We ran a test of r²SCAN+U's magnetic order (no splitting calculated) on wurtzite CoO (remark: not an altermagnet) and found that its mean altermagnetic splitting in HSE06 is 0.000 eV.

We ran a test of r²SCAN's magnetic order (no splitting calculated) on Cr$_{2}$SiO$_{4}$ (Fddd, orthorhombic) (remark: not an altermagnet) and found that its mean altermagnetic splitting in HSE06 is 0.000 eV.

When InOsO$_{4}$ (P2$_{1}$2$_{1}$2, orthorhombic) is calculated with HSE06, the mean altermagnetic splitting in HSE06 is 0.067 eV.